First-principles data

PBE gives ErHf2B6 in P6/mmm a volume of the unit cell (Z = 1) of 94.32 Å³.
r²SCAN+rVV10 gives zinc-blende CdS a volume of the unit cell of 200.3 Å³ and a number of atoms in the cell of 8.
PBEsol predicts that Cs2GeI4 in I4/mmm has a volume of the unit cell of 634.3 Å³ and a number of atoms in the cell of 14.
r²SCAN+U gives BiFe10O16 in C2/m a volume of the unit cell of 630.2 Å³ and a number of formula units Z of 2.
PBE gives Li2AgSn2 in I41/amd a volume of the unit cell (Z = 4) of 437.7 Å³ and a volume per atom of 21.88 Å³.
Stillinger-Weber (force field) gives Zn5HgS6 in P3m1 a volume of the unit cell of 247.5 Å³ and a number of formula units Z of 1.
r²SCAN+U gives CoFe3Sc2O8 in Imm2 a volume of the unit cell of 319.5 Å³ and a number of formula units Z of 2.
r²SCAN+rVV10 gives La5B2N6 in C2/m a volume of the unit cell of 401.4 Å³ and a number of atoms in the cell of 26.
r2SCAN predicts that CuIr2O6 in Cmmm has a volume of the unit cell of 373.7 Å³, a number of formula units Z of 4 and a volume per atom of 10.38 Å³.
r²SCAN+D4 gives Ta3S2 in I4/mmm a volume of the unit cell of 175.9 Å³ and a number of formula units Z of 2.
r2SCAN predicts that Ba2GaGeN in P21/m has a volume of the unit cell (10 atoms) of 270.4 Å³ and a volume per atom of 27.04 Å³.
SevenNet-l3i5 (machine-learned potential) predicts that Ti2Nb3Ru5 in C2/m has a volume of the unit cell (20 atoms) of 310.5 Å³.
PBE predicts that MgNi in Pm-3m has a volume of the unit cell of 28.31 Å³ and a number of atoms in the cell of 2.
PET-MAD-S 1.6 (machine-learned potential) predicts that HfC in P-6m2 has a volume of the unit cell of 26.07 Å³ and a number of atoms in the cell of 2.
LDA predicts that TiAl4 in I4/m has a volume of the unit cell (Z = 2) of 155.0 Å³ and a volume per atom of 15.50 Å³.
r2SCAN gives HfZrNi2Au in Cmmm a volume of the unit cell (20 atoms) of 319.8 Å³ and a volume per atom of 15.99 Å³.